DFT results

Within r2SCAN+U shifted to the HSE06 gap, ordered Sr0.5Ca3.5Mn3TiO12 (Amm2, no. 38) is found to have a calculated onset above band gap of 0.32 eV, an onset of direct absorption at 10 per μm of 2.87 eV, a direct absorption at 589 nm of 0.00 per μm and an efficiency of an ideal solar cell 0.5 μm thick by direct absorption of 10.6 %.

Within r2SCAN shifted to the HSE06 gap with spin–orbit coupling, ordered Cs0.5Rb0.5TlTe (P-3m1, no. 164) is found to have a calculated onset above band gap of 0.24 eV, an onset of direct absorption at 10 per μm of 2.01 eV, a direct absorption at 589 nm of 15 per μm and an efficiency of an ideal solar cell 0.5 μm thick by direct absorption of 24.0 %.

Within r2SCAN shifted to the HSE06 gap with spin–orbit coupling, AgBiS2 (R-3m) is found to have a calculated onset above band gap of 0.68 eV, an onset of direct absorption at 10 per μm of 1.64 eV, a direct absorption at 589 nm of 34 per μm and an efficiency of an ideal solar cell 0.5 μm thick by direct absorption of 12.6 %.

Within r2SCAN+rVV10 shifted to the HSE06 gap, NaLa2AgSe4 (P2/m) is found to have a calculated onset above band gap of 0.46 eV, an onset of direct absorption at 10 per μm of 3.17 eV, a direct absorption at 589 nm of 0.00 per μm and an efficiency of an ideal solar cell 0.5 μm thick by direct absorption of 4.9 %.